Within r2SCAN+rVV10, Cs2ThCl6 in Fm-3m is found to have a crystallographic density D<sub>x</sub> of 3.94 g/cm^3, an E<sub>compound</sub> − E<sub>competing</sub> phases of 17 meV per atom and a cohesive energy E<sub>c</sub> of 4.30 eV/atom.
Within r2SCAN+rVV10, Ra<sub>3</sub>ScPo<sub>2</sub>S<sub>3</sub> in P4/nmm is found to have a crystallographic density D<sub>x</sub> of 6.49 g/cm^3, an E<sub>compound</sub> − E<sub>competing</sub> phases of 87 meV per atom and a cohesive energy E<sub>c</sub> of 4.50 eV/atom.
Within r2SCAN+U, cubic perovskite SrFeO<sub>3</sub> in Pm-3m is found to have a crystallographic density D<sub>x</sub> of 5.57 g/cm^3 and an electronic density of states at the Fermi level N(E<sub>F</sub>) of 0.11 per eV per atom. When it is measured, the density is 5.488 g/cm³ (perovskite, from unit-cell volume).
Within DFT-r2SCAN, CaPd2Tl in Fm-3m is found to have a crystallographic density D<sub>x</sub> of 9.72 g/cm^3, an E<sub>compound</sub> − E<sub>competing</sub> phases of 43 meV per atom, a cohesive energy E<sub>c</sub> of 3.62 eV/atom and an electronic density of states at the Fermi level N(E<sub>F</sub>) of 0.46 per eV per atom.